First-principles data

Compound & Symmetry & Functional & Orbital contribution μ$_L$ to the moment of the most magnetic atom in r²SCAN [μ_B] \\
\hline
Fe$_2$CoSi & P4/nmm, no. 129 & r2SCAN with spin-orbit coupling in second variation & 0.035 \\